DFT results

We ran r2SCAN on Li4YNp3Se8 in R-3m and found that its effective density of valence states at 300 K is 1e+20 per cm³, its distance to the next valence band of its spin is 0.00 eV and its distance to the valence top of the other spin is 1.51 eV.
When Ca3Ti2Si4O14 in C2/c, no. 15 is calculated with r2SCAN+U, the effective density of valence states at 300 K is 3.8e+20 per cm³, the distance to the next valence band of its spin is 0.08 eV and the distance to the valence top of the other spin is 2.76 eV.